When hexagonal germanium oxide is calculated with PBE, the cell volume V is 129.7 Å³ and the number of formula units Z is 3.
We ran r2SCAN on Zn3 Zr1 (#225) and found that its conventional cell volume (Z = 4) is 255.2 Å³ and its volume per atom is 15.95 Å³.